DFT results

* MoWS4, 2D sheet: HSEsol valence band maximum below the vacuum level 6.3 eV
* Fe2VAl in Fm-3m, at 600 K: r²SCAN heat-carrier mean free path (median) 29 nm, median group speed of heat-conducting phonon modes 3.6 km s⁻¹, median relaxation time τ of the heat carriers 9.1 ps